Simulation summary

titanium vanadium carbide TiV2C2 [C2/m, no. 12]; vdW-DF-cx; unit cell volume 109.4 Å³; number of formula units Z 2
BaGa2Te4 [I422]; r²SCAN+rVV10; cell volume 486.5 Å³; number of atoms in the cell 14; volume per atom 34.75 Å³
YIrIn4 [Cmcm]; r2SCAN; conventional cell volume (24 atoms) 548.4 Å³
silver copper bromide AgCuBr6 [P312, no. 149]; PET-MAD-S 1.6 (machine-learned potential); conventional cell volume (8 atoms) 208.9 Å³; volume per atom 26.12 Å³
La4PTe2S [P2/m, no. 10]; MACE-MPA-0 (machine-learned potential); cell volume V 241.0 Å³; number of atoms in the cell 8
barium nickel oxide Ba2Ni3O8 [R-3m, no. 166]; r²SCAN+U; conventional cell volume (hexagonal axes) 517.5 Å³; number of formula units Z 3
Ca2Au3ZnGa4 [P-4m2]; r2SCAN; unit-cell volume 198.7 Å³; number of atoms in the cell 10; volume per atom 19.87 Å³
zinc indium selenide [Cm, no. 8]; rev-vdW-DF2; unit-cell volume 374.3 Å³; number of atoms in the cell 14
inverse perovskite Ba3PbO; PBEsol; unit cell volume (5 atoms) 162.1 Å³
hafnium cobalt phosphide HfCo2P2 [I4/mmm, no. 139]; WC; unit-cell volume (Z = 2) 124.2 Å³
SrGe2 [P-3m1]; OFR2; cell volume V 74.13 Å³; number of atoms in the cell 3
magnesium silver aluminum selenide Mg2AgAlSe4 [I-42m, no. 121]; PBEsol; unit cell volume 401.6 Å³; number of atoms in the cell 16